1. AlPSnS in P3m1: DFT-LDA cell volume (4 atoms) 92.53 Å³
2. GaSnO$_{3}$ in P$\bar{3}$1m, trigonal: PET-OMat-S (machine-learned potential) cell volume V (10 atoms) 153.0 Å³
3. Ta$_{2}$HfSi$_{6}$ in C222, orthorhombic: MACE-MPA-0 (machine-learned potential) unit cell volume (Z = 2) 269.3 Å³
4. HgSnS3 in R-3: DFT-LDA volume of the unit cell (hexagonal axes) 654.8 Å³, number of atoms in the cell 30, volume per atom 21.83 Å³
5. sodium hexachlorohafnate in R$\bar{3}$, rhombohedral: HSE06+D3 cell volume (hexagonal axes) 668.0 Å³, number of formula units Z 3, volume per atom 24.74 Å³
6. PtCu$_{3}$ in R$\bar{3}$m, rhombohedral: GGA-PBEsol unit cell volume (hexagonal axes) 150.5 Å³, number of formula units Z 3, volume per atom 12.54 Å³
7. Cu2S in Cmcm: r²SCAN unit cell volume 196.1 Å³, number of atoms in the cell 12
8. MgCdZnTe$_{3}$ in Cm, monoclinic: r2SCAN+D3(BJ) unit cell volume (Z = 2) 382.1 Å³
9. Sn$_{2}$GeSi$_{3}$N$_{8}$ in Pm, monoclinic: SevenNet-0 (machine-learned potential) cell volume V 182.0 Å³, number of formula units Z 1
10. SnSi3 in P-3m1: DFT-LDA cell volume V (8 atoms) 180.5 Å³
11. Bi$_{6}$WO$_{12}$ in R$\bar{3}$, rhombohedral: r²SCAN unit cell volume (hexagonal axes, Z = 3) 884.1 Å³
12. MnWSi$_{2}$ in Amm2, orthorhombic: GGA-PBEsol cell volume (8 atoms) 103.6 Å³, volume per atom 12.95 Å³
13. aluminium sulphide in Imm2, orthorhombic: HSE volume of the conventional unit cell 220.1 Å³, number of atoms in the cell 10, volume per atom 22.01 Å³
14. Co$_{5}$Pd$_{4}$Ni in P3m1, trigonal: GGA-PBEsol conventional cell volume 122.9 Å³, number of formula units Z 1
15. MgPb$_{2}$SeTe$_{2}$ in Immm, orthorhombic: GGA-PBEsol volume of the conventional unit cell 354.3 Å³, number of formula units Z 2
16. bismuth oxyselenide in I4/mmm, tetragonal: r2SCANh conventional cell volume (Z = 2) 184.4 Å³